Task: estimate the DFT-r2SCAN result for Nb8CuNi3Al12 (R-3m, No. 166).
Answer: unit cell volume (hexagonal axes, 72 atoms) 1070 Å³